Calculations on LuMnO3 in Pnma with r2SCAN yield a conventional cell volume of 218.8 Å³ and a number of atoms in the cell of 20.
With r2SCAN+rVV10, we obtain for NaH2F3 in P-1 a conventional cell volume of 119.0 Å³ and a number of atoms in the cell of 12.
With rev-vdW-DF2, we obtain for ordered Sn0.625Ge0.375O in P4mm a conventional cell volume of 264.9 Å³ and a number of atoms in the cell of 16.
Calculations on MgMo2Si2 in P4/mbm with PET-OMat-S (machine-learned potential) yield a conventional cell volume (10 atoms) of 148.0 Å³.
With vdW-DF2, we obtain for lead fluoride (PbF2) in Fm-3m a conventional cell volume of 224.8 Å³ and a number of atoms in the cell of 12.
With MACE-MPA-0 (machine-learned potential), we obtain for strontium titanium tin oxide (Sr2TiSnO6) in I4/m a conventional cell volume of 258.4 Å³ and a number of atoms in the cell of 20.
With HSE06, we obtain for palladium boride (Pd2B) in I4/mcm a conventional cell volume (12 atoms) of 139.9 Å³.
Calculations on GeS2 in P42/nmc with LDA yield a conventional cell volume (6 atoms) of 124.5 Å³.